Calculated properties

Formula & Space group & Method & Result \\
\hline
Ag₂In₄Ni₂BiSb₃ & #5 & r2SCAN+rVV10 & cell volume V 514.5 Å³; number of formula units Z 2 \\
K3ClI2 & P-3m1 & MACE-MPA-0 (machine-learned potential) & cell volume V 246.6 Å³; number of formula units Z 1 \\
Mn3CAs & P-4m2 & r2SCAN & cell volume V (Z = 1) 67.50 Å³ \\
Tl24CdZn7Cl40 & I-4m2 & HSEsol & cell volume V 3963 Å³; number of formula units Z 2 \\